{"formula": "CuAl", "sg": "P-1", "xc": "CHGNet 0.3.0 (machine-learned potential)", "cell volume V (10 atoms) [Å³]": 140.0}